Crystal  Symmetry  Case  Method  Remark  Result  experiment
Co7Ag  Cm  -  PBEsol+DMFT  -  Sommerfeld coefficient 145.44 mJ/(mol K²)  -
CaAsI  P2_1/m  -  r2SCAN+rVV10  -  energy above the ground-state hull 13 meV atom⁻¹; atomization energy per atom 3.61 eV per atom; D(E_F) 0.06 per eV per atom; bare electronic specific heat coefficient γ 0.45 mJ/(mol K²); calculated density 4.63 g/cc; ΔH_f (incl. SOC) -1.356 eV per atom  -
amorphous Co41B24Al20Fe15  -  -  r²SCAN  a learned potential made the glass  phonon contribution to the entropy at 300 K 2.71 k_B per atom; zero-point energy per atom 55.5 meV atom⁻¹  -
BiSc3Te2  Immm  -  r2SCAN+rVV10, quasi-harmonic to first order, at constant pressure, with the electrons' part, if any  -  C_p(300 K) from r2SCAN 150.0 J/(mol K)  -
YbMn6Ge6  Amm2  -  r²SCAN  -  energy above the ground-state hull 50 meV atom⁻¹; atomization energy per atom 3.69 eV per atom; D(E_F) 0.40 per eV per atom; bare electronic specific heat coefficient γ 12.2 mJ/(mol K²); calculated density 7.70 g/cc; ΔH_f (incl. SOC) -0.260 eV per atom  -
ZrMoGe  Pnma  -  PBEsol+DMFT  -  Sommerfeld coefficient 4.074 mJ/(mol K²)  -
Ba2CaCu3F14  C2/c  -  r²SCAN  -  50 K vibrational entropy 44 J/(mol K); 100 K vibrational entropy 146 J/(mol K); 200 K vibrational entropy 352 J/(mol K); 298 K vibrational entropy 514 J/(mol K); 600 K vibrational entropy 834 J/(mol K); 1000 K vibrational entropy 1082 J/(mol K)  -
La3HfN4  Cmmm  -  r²SCAN  -  energy above the ground-state hull 80 meV atom⁻¹; atomization energy per atom 6.24 eV per atom; D(E_F) 0.19 per eV per atom; bare electronic specific heat coefficient γ 3.60 mJ/(mol K²); calculated density 8.26 g/cc; ΔH_f (incl. SOC) -1.573 eV per atom  -
PtNi4  I4/m  -1.5% uniaxial strain along [110]  PBEsol+DMFT  -  Sommerfeld coefficient 71.65 mJ/(mol K²)  -
TiAgAl2  P-6m2  -  r²SCAN  -  lowest zone-center optical phonon frequency (negative if imaginary) 93.65 cm⁻¹; average linear thermal expansion coefficient at 300 K 12.36 10⁻⁶/K; CTE perpendicular to c at 300 K 14.07 10⁻⁶/K; linear thermal expansivity along c at 300 K 8.935 10⁻⁶/K; Grüneisen coefficient at a temperature of 300 K 1.799; constant-pressure heat capacity at 300 K 94.68 J/(mol K)  -
AgBi  P6_3/mmc  -  r2SCAN+rVV10  -  energy above the ground-state hull 115 meV atom⁻¹; atomization energy per atom 2.74 eV per atom; D(E_F) 0.42 per eV per atom; bare electronic specific heat coefficient γ 1.98 mJ/(mol K²); calculated density 10.46 g/cc; ΔH_f (incl. SOC) 0.125 eV per atom  -
zirconium dialuminide (ZrAl2)  P6_3/mmc  -  r²SCAN  -  energy above the ground-state hull 0.0 meV atom⁻¹; atomization energy per atom 4.89 eV per atom; D(E_F) 0.24 per eV per atom; bare electronic specific heat coefficient γ 1.71 mJ/(mol K²); calculated density 4.57 g/cc  ZrAl2 (C14, MgZn2 type Laves phase, P63/mmc): density = 4.56 g/cm³ (calculated from X-ray cell)
CaAgP  P6_3/mmc  -  PET-OMAD-S (machine-learned potential)  -  lowest zone-center optical phonon frequency (negative if imaginary) 32.07 cm⁻¹; average linear thermal expansion coefficient at 300 K 21.97 10⁻⁶/K; CTE perpendicular to c at 300 K 2.692 10⁻⁶/K; linear thermal expansivity along c at 300 K 60.53 10⁻⁶/K; Grüneisen coefficient at a temperature of 300 K 2.013; constant-pressure heat capacity at 300 K 73.05 J/(mol K)  -
Ga(HF2)F2  P2_1/c  -  PET-MAD, harmonic, at constant volume, on a structure that the potential relaxed and DFT didn't  -  constant-volume heat capacity C_V at 298 K (MLIP, harmonic approximation) 104.4 J/(mol K)  -
ZnAm6Si2S14  P3  -  r²SCAN  -  energy above the ground-state hull 15 meV atom⁻¹; atomization energy per atom 4.44 eV per atom; D(E_F) 0.43 per eV per atom; bare electronic specific heat coefficient γ 23.2 mJ/(mol K²); calculated density 6.74 g/cc; ΔH_f (incl. SOC) -1.614 eV per atom  -
Nb14ZnSn  P4/mmm  -  r²SCAN  -  energy above the ground-state hull 67 meV atom⁻¹; atomization energy per atom 5.94 eV per atom; D(E_F) 1.09 per eV per atom; bare electronic specific heat coefficient γ 41.0 mJ/(mol K²); calculated density 8.54 g/cc; ΔH_f (incl. SOC) -0.013 eV per atom  -
MnPt6Ag  P4/mmm  -  r²SCAN  -  energy above the ground-state hull 27 meV atom⁻¹; atomization energy per atom 5.28 eV per atom; D(E_F) 0.81 per eV per atom; bare electronic specific heat coefficient γ 15.28 mJ/(mol K²); calculated density 18.1 g/cc; ΔH_f (incl. SOC) -0.238 eV per atom  -
Li2ZrGeO  P4/mmm  -  r²SCAN  -  energy above the ground-state hull 0.0 meV atom⁻¹; atomization energy per atom 4.68 eV per atom; D(E_F) 0.05 per eV per atom; bare electronic specific heat coefficient γ 0.65 mJ/(mol K²); calculated density 4.78 g/cc  -
WFe2Rh5  I4/mmm  -  r²SCAN  -  energy above the ground-state hull 70 meV atom⁻¹; atomization energy per atom 5.75 eV per atom; D(E_F) 0.56 per eV per atom; bare electronic specific heat coefficient γ 10.56 mJ/(mol K²); calculated density 12.35 g/cc; ΔH_f (incl. SOC) -0.183 eV per atom  -
Ca2AlSn2  C2/m  -  r²SCAN  -  energy above the ground-state hull 45 meV atom⁻¹; atomization energy per atom 3.41 eV per atom; D(E_F) 0.30 per eV per atom; bare electronic specific heat coefficient γ 3.50 mJ/(mol K²); calculated density 4.19 g/cc; ΔH_f (incl. SOC) -0.559 eV per atom  -
B1 niobium carbide (NbC)  -  -0.8% biaxial strain in the (110) plane  PBEsol+DMFT  -  Sommerfeld coefficient 1.784 mJ/(mol K²)  unstrained NbC (Fm-3m): Sommerfeld coefficient = 2.6 mJ/(mol K²) (low-temperature specific heat)
RuIr3O8  R-3  -  PBEsol+DMFT  -  Sommerfeld coefficient 33.05 mJ/(mol K²)  -
Sc13Co2  P-1  -  r²SCAN  -  energy above the ground-state hull 71 meV atom⁻¹; atomization energy per atom 4.13 eV per atom; D(E_F) 0.93 per eV per atom; bare electronic specific heat coefficient γ 32.9 mJ/(mol K²); calculated density 3.39 g/cc  -
Ti3Nb2Sb  P-3c1  -  PET-OMat, harmonic, at constant volume, on a structure that the potential relaxed and DFT didn't  -  constant-volume heat capacity C_V at 298 K (MLIP, harmonic approximation) 142.2 J/(mol K)  -
Sc2Co  I4/mcm  -  PBEsol+DMFT  -  Sommerfeld coefficient 9.249 mJ/(mol K²)  -
NaFeSe2  I-4m2  -  PBEsol+DMFT  not the ground state  Sommerfeld coefficient 23.576 mJ/(mol K²)  -
YRuSi3  I4mm  -  r²SCAN  -  energy above the ground-state hull 37 meV atom⁻¹; atomization energy per atom 5.58 eV per atom; D(E_F) 0.36 per eV per atom; bare electronic specific heat coefficient γ 4.20 mJ/(mol K²); calculated density 5.37 g/cc  -
ZrTi3Mn6Si2  P3m1  double counting: fixed, bands: pbesol, kelvin: 600  PBEsol+DMFT at 600 K with a fixed double counting  -  relative DMFT spectral weight of the magnetic ions at the poorer gap edge (taken as 0 for no gap or a gap set by a wide band) 0.00 %; electronic heat capacity coefficient by DMFT 62 mJ/(mol K²)  -
NiPd3O4  Fmmm  -  PBEsol  -  average linear thermal expansion coefficient at 300 K 5.403 10⁻⁶/K; Grüneisen coefficient at a temperature of 300 K 1.058; constant-pressure heat capacity at 300 K 154.56 J/(mol K); S(298.15 K) 156.72 J/(mol K)  -
TmCuSi  P63/mmc  -  r²SCAN  -  50 K vibrational entropy 11.4 J/(mol K); 100 K vibrational entropy 35.7 J/(mol K); 200 K vibrational entropy 74.4 J/(mol K); 298 K vibrational entropy 101.1 J/(mol K); 600 K vibrational entropy 151.2 J/(mol K); 1000 K vibrational entropy 189.0 J/(mol K)  -
CaMn2P2  I4/mmm  -0.5% biaxial strain in the (001) plane  PBEsol+DMFT  -  Sommerfeld coefficient 45.435 mJ/(mol K²)  -
La2NiGaC  P4/mmm  -  PBEsol+DMFT  -  Sommerfeld coefficient 11.480 mJ/(mol K²)  -